According to r²SCAN, the (001) face of InCrO4F [C2/m] (terminated by F over InO2) has an out-of-plane displacement of outer fluorine atoms (positive away from the slab centre) of 0.46 Å.

According to r2SCAN+rVV10, the (100) face of Yb(H2PO2)3 [C2/m] (terminated by H over 2 H, H and P) has an out-of-plane displacement of outer hydrogen atoms (positive away from the slab centre) of -0.01 Å.

According to r2SCAN+rVV10, the (110) surface of Sr3Al2Bi4 [C2/c] (ending in Bi over Al) has an out-of-plane displacement of outer bismuth atoms (positive away from the slab centre) of 0.23 Å.

According to r²SCAN, the (010) face of BaFeN2 [Cmce] (terminated by Fe over 2 N) has an out-of-plane displacement of outer iron atoms (positive away from the slab centre) of -0.31 Å.

According to r²SCAN, the (10-10) surface of LaPdP [P63/mmc] (ending in half a plane of La over PdP) has an out-of-plane displacement of outer lanthanum atoms (positive away from the slab centre) of -0.38 Å.

According to r²SCAN, the (110) face of RbK2PdF5 [P4/mbm] (terminated by a half-occupied layer of Rb2F2 over K) has an out-of-plane displacement of outer rubidium atoms (positive away from the slab centre) of -0.10 Å and an out-of-plane displacement of outer fluorine atoms (positive away from the slab centre) of 0.02 Å.

According to r2SCAN+rVV10, the (0001) face of MnPSe3 [R-3] (terminated by 3 Se over P) has an out-of-plane displacement of outer selenium atoms (positive away from the slab centre) of 0.01 Å.

According to r²SCAN, the (100) face of NdNiAl4 [Cmcm] (terminated by NdNiAl4 over NdNiAl4) has an out-of-plane displacement of outer nickel atoms (positive away from the slab centre) of -0.10 Å and an out-of-plane displacement of outer neodymium atoms (positive away from the slab centre) of 0.12 Å.

According to r²SCAN, the (10-10) surface of Fe2Co3Ge [P-3m1] (ending in half a plane of CoGe over FeCo) has an out-of-plane displacement of outer cobalt atoms (positive away from the slab centre) of -0.20 Å and an out-of-plane displacement of outer germanium atoms (positive away from the slab centre) of -0.04 Å.

According to r2SCAN+U, the (010) surface of SrFe(PO4)F2 [P21/c] (ending in O over Sr) has an out-of-plane displacement of outer oxygen atoms (positive away from the slab centre) of 0.03 Å.

According to r²SCAN, the (103) face of CaY2Cu3 [P4/mmm] (terminated by Cu over CaY2Cu) has an out-of-plane displacement of outer copper atoms (positive away from the slab centre) of -0.33 Å.

At the r²SCAN level, the (10-1) face of Pr(HF)(BF4)2F [P2_1/m] (terminated by F (out of 4 F) over F (out of F2B), H, FB (out of F2B), 3 F (out of 4 F) and FB) shows an out-of-plane displacement of outer fluorine atoms (positive away from the slab centre) of -1.60 Å.

According to r²SCAN, the (11-20) surface of Fe3Co2Al3 [R3m] (ending in Fe3Co2Al3 over Fe3Co2Al3) has an out-of-plane displacement of outer aluminum atoms (positive away from the slab centre) of 0.13 Å and an out-of-plane displacement of outer cobalt atoms (positive away from the slab centre) of -0.06 Å.

According to r²SCAN, the (110) face of Rh2GeSb [Pmc2_1] (terminated by GeSb over Rh) has an out-of-plane displacement of outer antimony atoms (positive away from the slab centre) of 0.07 Å and an out-of-plane displacement of outer germanium atoms (positive away from the slab centre) of -0.45 Å.

At the r²SCAN level, the (010) face of CoGa2Al [Cmcm] (terminated by Al over 2 Ga) shows an out-of-plane displacement of outer aluminum atoms (positive away from the slab centre) of -0.29 Å.

According to r²SCAN, the (10-11) face of alpha-Na2MgPb (terminated by Na over NaMg) has an out-of-plane displacement of outer sodium atoms (positive away from the slab centre) of -0.14 Å.

At the r2SCAN+U level, the (001) face of orthorhombic Ni4Nb2O9 [Pbcn] (terminated by a half-occupied layer of Ni over O) shows an out-of-plane displacement of outer nickel atoms (positive away from the slab centre) of -0.46 Å.

At the r²SCAN level, the (210) face of Ru4Al3B2 [P4/mmm] (terminated by a half-occupied layer of Al over Ru) shows an out-of-plane displacement of outer aluminum atoms (positive away from the slab centre) of -0.04 Å.

At the r2SCAN+rVV10 level, the (100) surface of MgHg2S3 [Imm2] (ending in MgHg2S3 over MgHg2S3) shows an out-of-plane displacement of outer magnesium atoms (positive away from the slab centre) of -0.41 Å and an out-of-plane displacement of outer mercury atoms (positive away from the slab centre) of -0.48 Å.

According to r²SCAN, the (010) face of RhSi [P2_1/c] (terminated by RhSi over RhSi) has an out-of-plane displacement of outer silicon atoms (positive away from the slab centre) of -0.19 Å and an out-of-plane displacement of outer rhodium atoms (positive away from the slab centre) of -0.16 Å.

At the r²SCAN level, the (101) surface of TaW2Mo [Immm] (ending in half a plane of Mo over W) shows an out-of-plane displacement of outer molybdenum atoms (positive away from the slab centre) of -0.19 Å.

At the r²SCAN level, the (110) face of Co4Al3Si [P4/mmm] (terminated by Co4Al3Si over Co4Al3Si) shows an out-of-plane displacement of outer aluminum atoms (positive away from the slab centre) of 0.08 Å and an out-of-plane displacement of outer silicon atoms (positive away from the slab centre) of 0.10 Å.

At the r²SCAN level, the (010) face of TmP5 [P2_1/m] (terminated by a half-occupied layer of TmP over P) shows an out-of-plane displacement of outer thulium atoms (positive away from the slab centre) of -0.55 Å and an out-of-plane displacement of outer phosphorus atoms (positive away from the slab centre) of 0.26 Å.

At the r²SCAN level, the (001) surface of Hf3TiSb2 [Immm] (ending in Hf over Sb) shows an out-of-plane displacement of outer hafnium atoms (positive away from the slab centre) of -0.37 Å.